Calculations on PdCo₆Au₂In₃ [#156] with DFT (PBEsol) (remark: another spin order may be lower) yield a total magnetic moment of 8.94 μB per formula unit.

Calculations on Tb2ErNi2 [C2/m] with r2SCAN meta-GGA (remark: 4f moments left out) yield a total magnetic moment of 0.00 μB per formula unit.

Calculations on MnIrCoSn [#216] with DFT (PBEsol) yield a magnetic moment of 5.01 μB per formula unit.

Calculations on Gd₃S₂F₄ [#139] with WC (remark: another spin order may be lower) yield a magnetic moment per formula unit of 20.33 μB.

With DFT (PBEsol), we obtain for ScCoP [#62] a net magnetic moment of 0.00 μB/formula unit.

Calculations on KIrHCl₆ [#1] with r²SCAN+rVV10 yield a net magnetic moment of 0.00 μB per formula unit.

Calculations on BaLaLuReSiO₃ [#129] with r2SCAN meta-GGA yield a magnetic moment of 0.00 μB per formula unit.

With r²SCAN+rVV10, we obtain for Al₇Sb₂Te₈ [#1] a net moment of 0.00 μB/formula unit.

With DFT (PBEsol), we obtain for PtFeNi₆ [#65] (remark: another spin order may be lower) a magnetic moment of 6.95 μB per formula unit.

Calculations on Nd₆TmS₈ [#225] with r2SCAN meta-GGA (remark: 4f moments left out) yield a net moment of 0.00 μB/formula unit.

With vdW-DF2, we obtain for rock-salt EuTe [Fm-3m] a net magnetic moment of 7.0 μB/formula unit.

Calculations on Zn₅NiO₆ [#12] with AK13 (remark: another spin order may be lower) yield a magnetic moment per formula unit of 2.00 μB.

With r²SCAN+rVV10, we obtain for Y₄PtTe₅ [#12] a magnetic moment of 0.00 μB/formula unit.

With r²SCAN+rVV10, we obtain for Be(N₃)Cl [#12] a total spin moment of 0.00 μB per formula unit.

Calculations on PdPtS₂ [#148] with HSE06 hybrid DFT yield a net magnetic moment of 0.00 μB/formula unit.

With r2SCAN meta-GGA, we obtain for Tl₂FeO₂ [#72] a total magnetic moment of 0.00 μB per formula unit.

Calculations on Sr₃AsP₂ [#189] with HSE06 hybrid DFT yield a total spin moment of 0.00 μB per formula unit.

With HSE06 hybrid DFT, we obtain for PtW₈O₂₃ [#1] a total magnetic moment per formula unit of 0.00 μB.

With r2SCAN meta-GGA, we obtain for NaTiTaSi₂O₈(SO₄) [#9] a magnetic moment of 0.00 μB/formula unit.

With r2SCAN meta-GGA, we obtain for chalcopyrite BeSiAs₂ a magnetic moment per formula unit of 0.00 μB.

Calculations on Mn₃Fe₂Co [#156] with r2SCAN meta-GGA yield a total spin moment of 0.32 μB per formula unit.

With WC, we obtain for MoP [#216] (remark: another spin order may be lower) a magnetic moment of 0.75 μB/formula unit.

Calculations on BaHgPb [#187] with r2SCAN meta-GGA yield a magnetic moment of 0.00 μB/formula unit.

With r2SCAN meta-GGA, we obtain for VCu₂ [#191] a net moment of 0.00 μB/formula unit.

With r2SCAN meta-GGA, we obtain for SrNi₂BiSb [#11] a total spin moment of 0.00 μB/formula unit.

With r2SCAN meta-GGA, we obtain for BaCaAlF₇ [#113] a total magnetic moment per formula unit of 0.00 μB.

With r2SCAN meta-GGA, we obtain for Ag₃In₈Ga [#89] a net magnetic moment of 0.00 μB per formula unit.

With DFT (PBEsol), we obtain for PtMn₂ [#71] (remark: not the ground state) a total spin moment of 7.74 μB per formula unit.

With HSE06 hybrid DFT, we obtain for KAlSb4 [Pnma] a total spin moment of 0.00 μB per formula unit.

Calculations on Co₂HfPt₂ [#139] with DFT (PBE) (remark: another spin order may be lower) yield a net moment of 3.35 μB/formula unit.

With HSE06 hybrid DFT, we obtain for NaB₃P [#164] a magnetic moment per formula unit of 0.00 μB.

With r2SCAN meta-GGA, we obtain for BaPtSi [#64] a total spin moment per formula unit of 0.00 μB.